Simulation summary

Task: estimate the r2SCAN+rVV10 result for VOF₃ [#14].
Answer: NN V–O separation 1.61 angstrom and NN V–F separation 1.71 angstrom

Task: estimate the r2SCAN result for pyrostilpnite Ag₃SbS₃.
Answer: hole mass 2° off the a-axis 0.97 m_e, hole effective mass along the b axis 1.6 m_e and effective hole mass along a direction tilted 2° from the normal to the a–b plane 2.0 m_e

Q: What does HSE06 give for Ba₂TlNbO₆ [#12]?
A: The calculated band-gap energy is 3.6 eV.

Q: What does r2SCAN+rVV10 give for a NaCl (100) [Fm3̄m]/ZrO₂ (110) [Fm3̄m] stack?
A: The ideal work of separation (W_sep) is 0.672 J/m2, the shortest interfacial contact distance is 2.17 angstrom and the interface dipole is 0.320 eV.

Task: estimate the r2SCAN+rVV10 result for Tl₃AmSe₃ [#11].
Answer: worst-axis resistivity scaling figure of merit ρ0 × λ 498 ×10⁻¹⁶ Ω m² and spin polarization of the current 100 %

Q: What does r2SCAN+rVV10 give for BaSrLaBiO6 [P-1]?
A: The ΔEf is -2.7 eV/atom.

Task: estimate the r2SCAN+rVV10 result for K₂UBr₆ [#162].
Answer: effective density of states at the valence band edge at 300 K 8.7e+20 cm^-3, energy separation to the next valence band of the same spin 0.00 eV and depth of the opposite-spin valence-band top below the VBM 1.57 eV

Q: What does r2SCAN give for Sm₂O₃ [#206]?
A: The static dielectric constant κ is 14.
Experimentally, Sm2O3 (cubic, Ia-3) has a static permittivity of 10 (thin film).

Task: estimate the r2SCAN+rVV10 result for the YCoGa₂ (1 1 1) surface [#65].
Answer: vacuum work function 3.9 eV

Task: estimate the r2SCAN result for FeCo2Sn3 [Pmma].
Answer: density of states at the Fermi level with spin-orbit coupling 0.53 per eV per atom

Q: What does r2SCAN give for trigonal K₃NaCr₂O₈?
A: The wavenumber of the most intense infrared band is 914 1/cm, the infrared intensity IIR of the strongest IR-active phonon is 2639 km/mol, the combined IR intensity of all vibrational modes is 5083 km/mol and the maximum polar LO phonon wavenumber is 1030 1/cm.

Q: What does r2SCAN give for ZrInAl₂ [#123]?
A: The plasma energy is 6.41 eV, the root-mean-square Fermi velocity is 8.01 ×10⁵ m/s, the ρ0λ product is 10.3 ×10⁻¹⁶ Ω m², the smallest principal plasma frequency is 6.33 eV, the largest principal plasma frequency is 6.58 eV and the best-axis ρλ is 10.2 ×10⁻¹⁶ Ω m².